A (0001) slab of Ni$_{2}$SiTe$_{2}$ in P6$_{3}$/mmc was studied in RPBE, where its COOH adsorption energy (RPBE) equals 1.06 eV, its HCOO adsorption energy (RPBE) equals 0.64 eV and its RPBE adsorption energy difference (COOH minus HCOO) equals 0.424 eV.